| Formula | Symmetry | Functional | Result |
|---|---|---|---|
| platinum (Pt) | - | r2SCAN | unit cell volume (4 atoms) 61.15 Å³ |
| PdGa₂ | Fm3̄m | r2SCAN | unit cell volume (12 atoms) 207.5 Å³; volume per atom 17.29 Å³ |